Calculated properties

Compound; Space group; Method; Result
CeCo₂As₂; I4/mmm; r2SCAN meta-GGA; "conventional cell volume 165.8 Å³; number of formula units Z 2; volume per atom 16.58 Å³"
Cd₂AuAg; Fm3̄m; DFT (PBE); "conventional cell volume (Z = 4) 309.9 Å³; volume per atom 19.37 Å³"